Compound & Space group & Method & Result \\
\hline
Hf4Zn3Ga & Pmm2, no. 25 & r²SCAN & DOS at the Fermi level (SOC included) 0.68 per eV per atom \\
Ca5Sb3 & P63/mcm & r2SCAN+rVV10 & B0 41 GPa \\